Computed values

[r2SCAN+rVV10] Sb3Se4 in C2/m: unit cell volume (Z = 2) = 386.8 Å³